Calculated properties

With DFT-PBEsol, we obtain for cubic Cd3ZnS4 [P-43m] an optical anisotropy Δn (ne − no) of 0.000.